DFT results

Q: What does r2SCAN give for the 193Ir Mössbauer spectrum of Ir2GeSi (space group Pmn21)?
A: The average isomer shift relative to Ir metal is -0.50 mm/s.

Task: estimate the r2SCAN result for 193Ir Mössbauer spectroscopy of tetragonal Fe$_{2}$Ir$_{3}$Zn (space group P4/mmm).
Answer: average isomer shift relative to Ir metal -0.45 mm/s

Task: estimate the r2SCAN result for 193Ir Mössbauer spectroscopy of tetragonal Mg$_{3}$Ir$_{5}$B$_{2}$ (space group P4/mbm).
Answer: average isomer shift relative to Ir metal -0.30 mm/s

Task: estimate the r2SCAN result for the 193Ir Mössbauer spectrum of Ir3Sn2Ge2 (space group C2/m).
Answer: average isomer shift relative to Ir metal -0.32 mm/s